Simulation summary

| formula | symmetry | system | method | remark | γ<sub>surf</sub> [J/m^2] |
|---|---|---|---|---|---|
| TiV<sub>2</sub> | I4/mmm, #139 | (101)-oriented surface | GGA-PBEsol | - | 2.2 |
| Mg3ZnO4 | R-3m | (01-18) surface, ending in Mg3ZnO4 over Mg3ZnO4 | r²SCAN | - | 1.0 |
| Ag2ZnSiO4 | I-4 | (100) surface, 7.4 Å film | MS0 | doubtful: it includes the strain energy of another functional's geometry | 0.9 |
| RhPt<sub>2</sub> | Cmcm, #63 | (151)-oriented surface | r2SCAN+rVV10 | - | 2.5 |
| perovskite YGaO<sub>3</sub> | Pnma, #62 | (100)-oriented surface | r²SCAN | - | 1.4 |
| TiGe3Si8N16 | Pm | (001) surface | r²SCAN | may be polar | 2.3 |
| MnSc<sub>2</sub>Se<sub>2</sub>S<sub>2</sub> | Imma, #74 | (211)-oriented surface | r²SCAN | - | 0.7 |
| CaSn<sub>2</sub>S<sub>2</sub> | P-3m1, #164 | (01-11)-oriented surface | r2SCAN+rVV10 | - | 0.5 |
| RhAuIn<sub>4</sub> | P4/mmm, #123 | (101)-oriented surface, 11.1 Å thick | SevenNet-0 (machine-learned potential) | - | 0.5 |
| La6Rh3Au | P21/m | (10-3) surface | r²SCAN | perhaps lowered by a distortion | 0.7 |
| KTl | P6<sub>3</sub>/mmc, #194 | (11-20)-oriented surface, 10.7 Å thick | PET-OMat-S (machine-learned potential) | - | 0.2 |
| Y<sub>3</sub>Co | Pnma, #62 | (001)-oriented surface, 9.3 Å thick | HSE | doubtful: it includes the strain energy of another functional's geometry | 1.1 |
| Be<sub>4</sub>Ga<sub>4</sub>SbAs<sub>3</sub>Te<sub>4</sub> | P222<sub>1</sub>, #17 | (201)-oriented surface | r2SCAN+rVV10 | - | 0.7 |
| ScZr<sub>3</sub>N<sub>4</sub> | Cmmm, #65 | (021)-oriented surface | r²SCAN | - | 1.6 |
| PbI2Cl2 | C2/c | (310) surface | r2SCAN+rVV10 | perhaps lowered by a distortion | 0.1 |